Computed values

r2SCAN+rVV10, against HSE06's band edges predicts that a Cd<sub>In</sub> center in calcium indium sulfide in Fddd, #70 has a donor ionisation energy (E<sub>C</sub> − E<sub>D</sub>) of 2.28 eV, an acceptor level position above E<sub>v</sub> of 0.87 eV, a depth of the defect's deepest level from the nearer band edge of 0.87 eV, an acceptor PL peak energy of 1.58 eV and a classical capture barrier height in the configuration coordinate diagram of 0.69 eV.
r2SCAN+rVV10, against HSE06's band edges gives P on S's site in Sb8Se9S3 in P-1 a donor ionisation energy (E<sub>C</sub> − E<sub>D</sub>) of 0.87 eV, an acceptor level position above E<sub>v</sub> of 0.61 eV, a depth of the defect's deepest level from the nearer band edge of 0.61 eV, a defect-related photoluminescence (PL) peak energy of 0.83 eV and a classical capture barrier height in the configuration coordinate diagram of 0.44 eV.
r2SCAN, against HSE06's band edges predicts that a H<sub>i</sub> center in Be<sub>2</sub>PoTe in Pna2<sub>1</sub>, #33 has a donor ionisation energy (E<sub>C</sub> − E<sub>D</sub>) of 2.22 eV, a depth of the defect's deepest level from the nearer band edge of 0.43 eV, an acceptor level position above E<sub>v</sub> of 0.43 eV and a formation energy of H_i⁺ at the VBM of 1.64 eV.
r2SCAN, against HSE06's band edges predicts that a C<sub>i</sub> center in tetragonal dysprosium niobate (remark: 4f levels left out) has a donor ionisation energy (E<sub>C</sub> − E<sub>D</sub>) of 2.04 eV, an acceptor level position above E<sub>v</sub> of 3.67 eV and a depth of the defect's deepest level from the nearer band edge of 2.48 eV.